Within N12, VRu4HfN6 (P3m1) is found to have a unit cell volume (12 atoms) of 117.3 Å³. chromic phosphate (Cmmm) was studied in r2SCAN+U, where its unit cell volume equals 102.6 Å³, its number of formula units Z equals 2 and its volume per atom equals 8.550 Å³.